Rb2CaH4(001) on a SiO2(110) (I-42d) substrate, fit 2 | r2SCAN+rVV10 with HSE06 band edges | valence offset (film less substrate) 4.37 eV | conduction offset (film less substrate) 0.974 eV
Sr4InO5 (space group I4, #79) | DFT (r2SCAN) | volume 16.8 Å³/atom
Ca2Mg4AsP3 (space group P-3m1) | hybrid DFT (HSE06) | calculated band gap 2.00 eV
LaLuNb2S8 (space group I-4) | PET-OMAD-S (machine-learned potential) | volume 22.6 Å³/atom
Na2PaSnTe4 (space group P2/m, #10) | r2SCAN+rVV10 | electrons per atom (filled shells, Te 5s) 1.7 | band centre from the valence band top (filled shells, Te 5s) -11.50 eV | electrons per atom (filled shells, Te 5p) 4.6 | band centre from the valence band top (filled shells, Te 5p) -2.99 eV
Sr4O3 (space group P-43m, #215) | DFT (PBEsol) (remark: without LO-TO splitting) | highest zone-center phonon 359 cm-1
Pb2OClF (space group Cmme, #67) | DFT (r2SCAN) | electron mass (along a) 0.35 m_e | electron mass (along c) 0.40 m_e | electron mass (along b) 0.42 m_e
1L MoS2 contacted by Mg(0001) | r2SCAN+rVV10 with HSE06 band edges (remark: this method failed a lab check: a barrier's change between two contacts, against spectra) | electron barrier 0.401 eV | hole barrier 1.68 eV